Simulation summary

Within DFT-r2SCAN, InScN2 in Pmm2 is found to have a unit cell volume of 145.2 Å³ and a number of formula units Z of 3.